Calculated properties

Q: What does MACE-MPA-0 (machine-learned potential) give for TmBi2S4Br [P4/mmm]?
A: The lowest zone-centre optic mode frequency (negative when imaginary) is -40.69 cm^-1.

Task: estimate the r2SCAN+D3(BJ) result for Cs2SrOsO6 [Fm-3m] (on the lattice of Rb2SrOsO6).
Answer: lowest zone-centre optic mode frequency (negative when imaginary) 96.99 cm^-1, direction-averaged optical dielectric constant 4.298, directionally averaged long-wavelength refractive index 2.073 and birefringence n_∥ − n_⊥ relative to the optic axis 0.000

Task: estimate the HSE06 hybrid DFT result for Fr2SnCl4 [I4/mmm].
Answer: lowest zone-centre optic mode frequency (negative when imaginary) -84.02 cm^-1

Q: What does DFT (PBEsol) give for magnesium silicon arsenide (MgSiAs2) [Cm]?
A: The lowest zone-centre optic mode frequency (negative when imaginary) is 24.78 cm^-1.

Q: What does DFT (PBEsol) give for PdAlTe4 [C2/m]?
A: The lowest zone-centre optic mode frequency (negative when imaginary) is 59.79 cm^-1.

Task: estimate the r2SCAN meta-GGA result for Zn6Te5O [Pm].
Answer: lowest zone-centre optic mode frequency (negative when imaginary) -182.2 cm^-1

Q: What does r2SCAN meta-GGA give for CoPt7 [I4/mmm]?
A: The lowest zone-centre optic mode frequency (negative when imaginary) is 75.99 cm^-1.

Q: What does HSE06 hybrid DFT give for PdPtZn10 [C2/m]?
A: The lowest zone-centre optic mode frequency (negative when imaginary) is 65.64 cm^-1.

Task: estimate the rVV10 result for Zr2PtS6 [P-3m1] (+3% uniaxial strain along [1-100], other dimensions held).
Answer: lowest zone-centre optic mode frequency (negative when imaginary) 24.74 cm^-1

Q: What does HSE06 hybrid DFT give for TaRh2Al [P4/mmm] (on the lattice of WRh2Al)?
A: The lowest zone-centre optic mode frequency (negative when imaginary) is 138.4 cm^-1.

Q: What does DFT (PBEsol) give for CuZn2Ga [P4/mmm]?
A: The lowest zone-centre optic mode frequency (negative when imaginary) is 106.1 cm^-1.

Q: What does MACE-MPA-0 (machine-learned potential) give for MAX-phase Mo2GaC (-1% biaxial strain in the (0001) plane)?
A: The lowest zone-centre optic mode frequency (negative when imaginary) is 58.08 cm^-1.

Q: What does HSE06 hybrid DFT give for Pd3CuGa2 [P4/mmm]?
A: The lowest zone-centre optic mode frequency (negative when imaginary) is 65.58 cm^-1.

Task: estimate the rVV10 result for gallium monoselenide (GaSe) [C2/m] (on the lattice of GaTe).
Answer: lowest zone-centre optic mode frequency (negative when imaginary) 43.26 cm^-1

Q: What does MACE-MPA-0 (machine-learned potential) give for ScSnIO6 [P312]?
A: The lowest zone-centre optic mode frequency (negative when imaginary) is 67.79 cm^-1.

Q: What does PET-OMat-S+D3(BJ) (machine-learned potential) give for RbAgS [P63/mmc]?
A: The lowest zone-centre optic mode frequency (negative when imaginary) is 51.03 cm^-1.

Q: What does MACE-MPA-0 (machine-learned potential) give for La4Sc2O [I4/mmm]?
A: The lowest zone-centre optic mode frequency (negative when imaginary) is 51.43 cm^-1.

Task: estimate the DFT (PBEsol) result for SrCaPt2Ga4 [Amm2].
Answer: lowest zone-centre optic mode frequency (negative when imaginary) 74.90 cm^-1, λ 0.455 and electronic mean free path ℓ at 300 K 6.134 nm

Task: estimate the SevenNet-l3i5 (machine-learned potential) result for BaPdGe3 [I4mm] (-3% uniaxial strain along [110]).
Answer: lowest zone-centre optic mode frequency (negative when imaginary) 57.78 cm^-1

Q: What does DFT (PBEsol) give for NbPtAg4 [F-43m]?
A: The lowest zone-centre optic mode frequency (negative when imaginary) is -55.03 cm^-1.

Task: estimate the DFT (PBEsol) result for NbW4Mo [C2/m] (+3% uniaxial strain along [010]).
Answer: lowest zone-centre optic mode frequency (negative when imaginary) 152.9 cm^-1

Task: estimate the MACE-MPA-0 (machine-learned potential) result for ZnPt2In [Pmm2] (+0.5% biaxial strain in the (010) plane).
Answer: lowest zone-centre optic mode frequency (negative when imaginary) 37.83 cm^-1

Q: What does r2SCAN meta-GGA give for KZnP [P63/mmc]?
A: The lowest zone-centre optic mode frequency (negative when imaginary) is 59.80 cm^-1.

Task: estimate the DFT (PBEsol) result for HfTi2SiC4 [P3m1] (+1.6% biaxial strain in the (0001) plane, other dimensions held).
Answer: lowest zone-centre optic mode frequency (negative when imaginary) 79.17 cm^-1

Q: What does MACE-MPA-0 (machine-learned potential) give for Zr2NbRh [P4/mmm]?
A: The lowest zone-centre optic mode frequency (negative when imaginary) is 98.90 cm^-1.

Task: estimate the r2SCAN meta-GGA result for PdAl2 [Fm-3m].
Answer: lowest zone-centre optic mode frequency (negative when imaginary) 241.0 cm^-1

Q: What does AM05 give for AgInSn2 [P4/mmm]?
A: The lowest zone-centre optic mode frequency (negative when imaginary) is 39.47 cm^-1.

Q: What does r2SCAN meta-GGA give for Ca4AuCu [I422]?
A: The lowest zone-centre optic mode frequency (negative when imaginary) is -42.56 cm^-1.

Task: estimate the r2SCAN meta-GGA result for CuAu2NiIn [P3m1].
Answer: lowest zone-centre optic mode frequency (negative when imaginary) 67.48 cm^-1

Task: estimate the HSE06 hybrid DFT result for YIn2S3 [P-3m1].
Answer: lowest zone-centre optic mode frequency (negative when imaginary) -79.20 cm^-1

Task: estimate the PET-OMat-S (machine-learned potential) result for Ti3W2Al [P4/mmm].
Answer: lowest zone-centre optic mode frequency (negative when imaginary) 87.42 cm^-1

Q: What does r2SCAN+rVV10 give for Ca3Sb2S4Te2 [R-3m]?
A: The lowest zone-centre optic mode frequency (negative when imaginary) is 25.01 cm^-1.